r2SCAN predicts that SrGaP (space group Pnma) has a unit cell volume of 292.0 Å³, a number of atoms in the cell of 12 and a volume per atom of 24.33 Å³.

PBEsol gives ordered PbZr0.5Ti0.5O3 (space group P4mm) a unit cell volume of 135.3 Å³, a number of atoms in the cell of 10 and a volume per atom of 13.53 Å³.

r2SCAN gives Ni3Sn4 (space group C2/m) a unit cell volume of 248.3 Å³ and a number of atoms in the cell of 14.

PBEsol gives fergusonite lanthanum niobate a unit cell volume (Z = 4) of 325.7 Å³.

rigid-ion Morse (force field) gives ilmenite-type calcium stannate a unit cell volume (hexagonal axes, Z = 6) of 401.2 Å³ and a volume per atom of 13.37 Å³.

r2SCAN+rVV10 gives Zr3GeTe3 (space group I4132) a unit cell volume (Z = 8) of 1436 Å³ and a volume per atom of 25.65 Å³.

LDA predicts that Mg2FeH6 (space group Fm-3m) has a unit cell volume (Z = 4) of 247.3 Å³.

PBEsol gives gadolinium orthogallate (space group R-3c) a unit cell volume (hexagonal axes) of 332.7 Å³ and a number of formula units Z of 6.

rev-vdW-DF2 gives Zr4N4AtI3 (space group Pmm2) a unit cell volume (Z = 1) of 294.8 Å³.

PBEsol gives InPbSb (space group R3m) a unit cell volume (hexagonal axes, Z = 6) of 548.2 Å³ and a volume per atom of 30.46 Å³.

PET-OMAD-S (machine-learned potential) gives Nb6PbSn (space group Pm-3) a unit cell volume of 147.6 Å³ and a number of atoms in the cell of 8.

r2SCAN gives ZnIn2SnO6 (space group Ibca) a unit cell volume (Z = 8) of 990.4 Å³.

PBEsol predicts that TiPdCuIn (space group F-43m) has a unit cell volume (Z = 4) of 246.7 Å³ and a volume per atom of 15.42 Å³.

r2SCAN+rVV10 predicts that C12H18MoN6O3 (space group R-3) has a unit cell volume (hexagonal axes) of 2105 Å³, a number of atoms in the cell of 240 and a volume per atom of 8.770 Å³.

HSE06 predicts that K2AgBi (space group Cmcm) has a unit cell volume of 586.2 Å³, a number of formula units Z of 4 and a volume per atom of 36.64 Å³.

HSE06+D3 predicts that YZnAsS (space group P3m1) has a unit cell volume of 87.56 Å³ and a number of atoms in the cell of 4.